compound & symmetry & method & unit-cell volume [Å³] & number of atoms in the cell \\
\hline
Nb$_3$W & No. 223 & DFT (PBEsol) & 138.6 & 8 \\